Computed values

| crystal | space group | functional | remark | result |
|---|---|---|---|---|
| Fe3Sn | Fm-3m | MACE-MPA-0 (machine-learned potential) | - | unit-cell volume 218.5 Å³; number of atoms in the cell 16; volume per atom 13.66 Å³ |
| trigonal KCaBiI6 | P312 | vdW-DF-cx | - | unit-cell volume (Z = 1) 416.4 Å³; volume per atom 46.27 Å³ |
| rhombohedral NbInO2 | R-3m | vdW-DF-C09 | - | unit-cell volume (hexagonal axes, 12 atoms) 170.5 Å³ |
| monoclinic LaZnIn2 | C2/m | SOGGA | - | unit-cell volume (Z = 2) 191.7 Å³ |
| Na4SrTe2F2 | P4/mmm | PBE+D3(BJ) | - | unit-cell volume (9 atoms) 267.5 Å³; volume per atom 29.72 Å³ |
| half-Heusler ScRhTe | - | DFT (r2SCAN) | - | unit-cell volume 247.2 Å³; number of formula units Z 4 |
| hexagonal BaZrIr6Si4 | P6/mmm | DFT (PBEsol) | - | unit-cell volume (12 atoms) 196.2 Å³ |
| cubic CoTiF6 | Fm-3m | DFT (r2SCAN) | not the ground state | unit-cell volume 462.3 Å³; number of atoms in the cell 32 |
| orthorhombic GaAlSb2 | Pmm2 | DFT (r2SCAN) | - | unit-cell volume 350.7 Å³; number of formula units Z 3 |
| tetragonal NaGaTe2 | I4/mcm | hybrid DFT (HSE06) | - | unit-cell volume 464.5 Å³; number of formula units Z 4; volume per atom 29.03 Å³ |
| orthorhombic CrAl2Ga2 | Fmmm | DFT (r2SCAN) | - | unit-cell volume (Z = 4) 355.9 Å³ |
| Pd2Cl3F5 | Cm | DFT (PBEsol) | - | unit-cell volume (Z = 2) 316.1 Å³ |
| Si2GeSn | P3m1 | GFN1-xTB (tight binding) | - | unit-cell volume (8 atoms) 198.4 Å³; volume per atom 24.80 Å³ |
| orthorhombic GaPO4 (gallium orthophosphate) | C2221 | PET-OMAD-S+D3(BJ) (machine-learned potential) | - | unit-cell volume (24 atoms) 318.2 Å³ |
| tetragonal SiSn | P4122 | hybrid DFT (HSE06) | - | unit-cell volume 214.6 Å³; number of formula units Z 4 |
| monoclinic NSe | P21/c | rev-vdW-DF2 | - | unit-cell volume (8 atoms) 142.9 Å³ |
| zinc-blende beryllium polonide | - | DFT (PBEsol) | - | unit-cell volume (Z = 4) 197.0 Å³ |
| trigonal In6P3NSb2 | P3m1 | DFT (PBEsol) | - | unit-cell volume 317.1 Å³; number of formula units Z 1; volume per atom 26.43 Å³ |
| hexagonal Ti2W3C2N3 | P-6m2 | SCAN | - | unit-cell volume (10 atoms) 101.6 Å³ |
| monoclinic Ti2CoSb | P21/m | PET-OMat-S (machine-learned potential) | - | unit-cell volume (8 atoms) 137.2 Å³ |
| cubic Rh2FeAl | Fm-3m | DFT (r2SCAN) | - | unit-cell volume 213.1 Å³; number of atoms in the cell 16 |
| tetragonal RbRhP | P4/nmm | vdW-DF3-opt2 | - | unit-cell volume 167.3 Å³; number of atoms in the cell 6; volume per atom 27.88 Å³ |
| cubic Ta2Ir6C | Fm-3m | DFT (r2SCAN) | - | unit-cell volume (Z = 4) 506.9 Å³ |
| antiperovskite Co3MgC | - | DFT (PBEsol) | - | unit-cell volume 51.79 Å³; number of atoms in the cell 5 |
| monoclinic RbBS3 | P21/c | DFT (r2SCAN) | - | unit-cell volume 478.9 Å³; number of formula units Z 4 |
| orthorhombic TaPtSi | Pnma | DFT (r2SCAN) | - | unit-cell volume 181.4 Å³; number of formula units Z 4 |
| hexagonal LiCdGe | P-6m2 | DFT (r2SCAN) | - | unit-cell volume (9 atoms) 173.8 Å³ |
| monoclinic W2VC2Si | Cm | r2SCAN+D3(BJ) | - | unit-cell volume (Z = 2) 136.9 Å³ |
| tetragonal ScHfAs | P4/nmm | DFT (r2SCAN) | - | unit-cell volume 119.2 Å³; number of formula units Z 2 |
| triclinic Dy2Te5O13 | P-1 | r2SCAN+rVV10 | - | unit-cell volume 600.8 Å³; number of formula units Z 2; volume per atom 15.02 Å³ |
| SrCuGa | P63/mmc | HSEsol | - | unit-cell volume 141.9 Å³; number of formula units Z 2; volume per atom 23.65 Å³ |
| BaMgAg2V2O8 | P-3 | DFT (PBEsol) | - | unit-cell volume (14 atoms) 186.4 Å³ |